Calculated properties

## monoclinic Al1 I4 Y1 in C2/m, No. 12, constrained to the YGaI4 lattice
DD-RSH-CAM results
calculated Eg: 1.57 eV

## Te in R-3, holes
HSE06 with spin–orbit coupling results
maximum power factor per unit relaxation time (PF/τ) at 300 K: 54 ×10¹⁰ W/(m K² s)
maximum power factor per unit relaxation time (PF/τ) at 600 K: 120 ×10¹⁰ W/(m K² s)
maximum power factor per unit relaxation time (PF/τ) at 900 K: 150 ×10¹⁰ W/(m K² s)

## orthorhombic Cu3 Ir1 Sr1 in Cmcm, No. 63
r²SCAN results
imaginary part of the interband dielectric function at 0.5 eV: 51
imaginary part of the interband dielectric function at 0.75 eV: 36
imaginary part of the interband dielectric function at 1 eV: 39
imaginary part of the interband dielectric function at 1.25 eV: 28
imaginary part of the interband dielectric function at 1.5 eV: 21
imaginary part of the interband dielectric function at 2 eV: 17

## rhombohedral As2 Ca1 Cu4 in R-3m, No. 166, electrons
r2SCAN with spin–orbit coupling results
remark: The undoped crystal's own electrons and holes change the coefficient by 10 μV/K or more up to 10²¹ per cm³ at 300 K, up to 10²¹ at 600 K and up to 10²¹ at 900 K, and the second set's often at heavier doping and lower temperature too. Those values hang on the overlap, and on giving electrons and holes the same relaxation time. r2SCAN can close a real gap. HSE06 gives these bands no gap
maximum power factor per unit relaxation time (PF/τ) at 300 K: 2.1 ×10¹⁰ W/(m K² s)
maximum power factor per unit relaxation time (PF/τ) at 600 K: 6.9 ×10¹⁰ W/(m K² s)
maximum power factor per unit relaxation time (PF/τ) at 900 K: 9.6 ×10¹⁰ W/(m K² s)

## In4Ga3Sb7 in R3, Te substituting for Sb (site 2 of 3), 1 in 14
HSE06 results
calculated widest DOS gap near the Fermi level EF: 0.252 eV
calculated energy of the lowest unoccupied state relative to the highest occupied state: 0.000 eV

## orthorhombic Al2 Mn1 Ti3 in Cmmm, No. 65
r2SCAN with spin–orbit coupling results
Mn orbital magnetic moment (spin quantization axis along a): 0.001 Bohr magnetons
Mn orbital moment for magnetization along the c axis: 0.004 Bohr magnetons

## tetragonal Co1 Fe1 Si2 Sr1 in I-4m2, No. 119, +2.25% (001) biaxial strain
PET-OMat-S (machine-learned potential) results
lowest zone-center optical phonon frequency (negative if imaginary): 141.1 cm^-1

## rhombohedral magnesium monosulfide in R3m, No. 160, S_{i} defect, at the chemical potential limit most favorable to the defect
r2SCAN with HSE06 band edges results
formation energy (charge +4, Fermi level at VBM): 1.06 eV
formation energy (charge +3, Fermi level at VBM): 0.60 eV
formation energy (charge +2, Fermi level at VBM): 0.12 eV
formation energy (charge +1, Fermi level at VBM): 0.58 eV
formation energy (charge 0, Fermi level at VBM): 1.46 eV
formation energy (charge -1, Fermi level at VBM): 5.16 eV

## VRu4Si3 in P4/mmm
PBEsol+DMFT results
maximum dynamically screened moment of a d shell in the paramagnetic state: 0.962 Bohr magnetons
highest instantaneous on-site magnetic moment of the d electrons: 1.966 Bohr magnetons

## triclinic C4H10TeS2Br4 in P1, No. 1
r2SCAN+rVV10 results
Vzz(Te): -3.80 ×10²¹ V/m²
asymmetry parameter of the electric field gradient at Te: 1

## cubic In1 Pd4 Sn12 in Im-3, No. 204
r²SCAN results
N_4d(EF) of Pd in states/(eV·Pd atom): 0.077
N_5s(EF) of In in states/(eV·In atom): 0.059
N_5p(EF) of In in states/(eV·In atom): 0.085
N_5s(EF) of Sn in states/(eV·Sn atom): 0.043
N_5p(EF) of Sn in states/(eV·Sn atom): 0.43

## anticotunnite dilithium oxide, under uniaxial strain of +1% in the [010] direction
r²SCAN results
unit cell dimension a: 5.050 Å
unit-cell edge length b: 3.121 Å
lattice parameter c: 5.803 Å
calculated density: 2.170 g/cm³
average nearest-neighbor distance ⟨dNN⟩: 1.938 Å
shortest bond length from O to its first coordination sphere: 1.932 Å
measured: unstrained Li2O (Fm-3m): density = 2 g/cm³ (293 K)